Simulation summary

## ordered BeSn0.5Si0.5P2 (space group I-4, tetragonal), evaluated at temperature T = 600 K
DFT (r2SCAN) results
50% thermal conductivity accumulation frequency at 100 nm grain size: 92 cm-1
90% thermal conductivity accumulation frequency at 100 nm grain size: 234 cm-1

## strontium tungsten oxide (SrW2O6) (space group C2/m, monoclinic), evaluated at temperature T = 600 K
r2SCAN+U results
50% thermal conductivity accumulation frequency at 100 nm grain size: 60 cm-1
90% thermal conductivity accumulation frequency at 100 nm grain size: 323 cm-1

## VSrTeO6 (space group P-31c, trigonal), evaluated at temperature T = 600 K
DFT (r2SCAN) results
50% thermal conductivity accumulation frequency at 100 nm grain size: 67 cm-1
90% thermal conductivity accumulation frequency at 100 nm grain size: 293 cm-1

## AlNdGe2O7 (space group P21/c, monoclinic), evaluated at temperature T = 300 K
DFT (r2SCAN) results
50% thermal conductivity accumulation frequency at 100 nm grain size: 70 cm-1
90% thermal conductivity accumulation frequency at 100 nm grain size: 183 cm-1

## CuAsTe3 (space group Cmc21, orthorhombic), evaluated at temperature T = 300 K
r2SCAN+rVV10 results
50% thermal conductivity accumulation frequency at 100 nm grain size: 37 cm-1
90% thermal conductivity accumulation frequency at 100 nm grain size: 95 cm-1

## copper tin tungsten sulfide (Cu6SnWS8) (space group F-43m, cubic), evaluated at temperature T = 300 K
DFT (r2SCAN) results
50% thermal conductivity accumulation frequency at 100 nm grain size: 42 cm-1
90% thermal conductivity accumulation frequency at 100 nm grain size: 80 cm-1

## CeNbO4 (space group C2/c), at 300 K
r2SCAN+U results
50% thermal conductivity accumulation frequency at 100 nm grain size: 83 cm-1
90% thermal conductivity accumulation frequency at 100 nm grain size: 368 cm-1

## Sn3WP6O24 (space group R3, rhombohedral), evaluated at temperature T = 300 K
DFT (r2SCAN) results
50% thermal conductivity accumulation frequency at 100 nm grain size: 64 cm-1

## calcium beryllium phosphide (CaBe2P2) (space group P-3m1, trigonal), evaluated at temperature T = 300 K
DFT (r2SCAN) results
50% thermal conductivity accumulation frequency at 100 nm grain size: 171 cm-1
90% thermal conductivity accumulation frequency at 100 nm grain size: 276 cm-1

## CoBaP2O7 (space group P-1, triclinic), evaluated at temperature T = 300 K
r2SCAN+U results
50% thermal conductivity accumulation frequency at 100 nm grain size: 56 cm-1
90% thermal conductivity accumulation frequency at 100 nm grain size: 203 cm-1

## manganese scandium aluminum sulfide (MnScAlS4) (space group Imma, orthorhombic), evaluated at temperature T = 300 K
DFT (r2SCAN) results
50% thermal conductivity accumulation frequency at 100 nm grain size: 68 cm-1
90% thermal conductivity accumulation frequency at 100 nm grain size: 233 cm-1

## scandium tungsten oxide (Sc2WO6) (space group P42/mnm, tetragonal), evaluated at temperature T = 600 K
DFT (r2SCAN) results
50% thermal conductivity accumulation frequency at 100 nm grain size: 88 cm-1
90% thermal conductivity accumulation frequency at 100 nm grain size: 274 cm-1

## SnP2O6F2 (space group P-3, trigonal), evaluated at temperature T = 600 K
r2SCAN+rVV10 results
50% thermal conductivity accumulation frequency at 100 nm grain size: 64 cm-1
90% thermal conductivity accumulation frequency at 100 nm grain size: 220 cm-1

## barium aluminum sulfide (BaAl2S4) (space group Cccm, orthorhombic), evaluated at temperature T = 300 K
r2SCAN+rVV10 results
50% thermal conductivity accumulation frequency at 100 nm grain size: 107 cm-1
90% thermal conductivity accumulation frequency at 100 nm grain size: 272 cm-1

## BiSbTe2S (space group R3m, rhombohedral), evaluated at temperature T = 300 K
r2SCAN+rVV10 results
50% thermal conductivity accumulation frequency at 100 nm grain size: 37 cm-1
90% thermal conductivity accumulation frequency at 100 nm grain size: 124 cm-1

## MoCrSe2S2 (space group P-6m2, hexagonal), evaluated at temperature T = 300 K
r2SCAN+rVV10 results
50% thermal conductivity accumulation frequency at 100 nm grain size: 101 cm-1
90% thermal conductivity accumulation frequency at 100 nm grain size: 169 cm-1